Computed values

formula	space group	functional	result
N₂SZr₂	P-3m1	r²SCAN	D_calc 5.52 g/cm^3; E_hull (compound itself excluded from the hull) 11 meV per atom; atomisation energy per atom 6.75 eV/atom
Sc3SnC	Pm-3m	r²SCAN	D_calc 4.75 g/cm^3; E_hull (compound itself excluded from the hull) -119 meV per atom; N(EF) 0.51 per eV per atom
Br₁₂NiSc₇	R-3	r²SCAN+rVV10	D_calc 4.28 g/cm^3; E_hull (compound itself excluded from the hull) -6 meV per atom; atomisation energy per atom 4.31 eV/atom
Nb6MoC6	R-3	r²SCAN	D_calc 7.75 g/cm^3; atomisation energy per atom 7.48 eV/atom; N(EF) 0.396 per eV per atom
BaCd₂CoO₅	I4/mcm	r²SCAN	D_calc 6.80 g/cm^3; E_hull (compound itself excluded from the hull) 194 meV per atom; atomisation energy per atom 4.07 eV/atom
Ni₃O₄	C2/m	r²SCAN+U	D_calc 5.83 g/cm^3; E_hull (compound itself excluded from the hull) 45 meV per atom; N(EF) 0.12 per eV per atom
caesium lithium molybdate (CsLiMoO₄)	I-4	r²SCAN	D_calc 3.27 g/cm^3; atomisation energy per atom 5.01 eV/atom
Ag₃Bi₂CsK₂	R-3m	r²SCAN+rVV10	D_calc 6.03 g/cm^3; atomisation energy per atom 2.49 eV/atom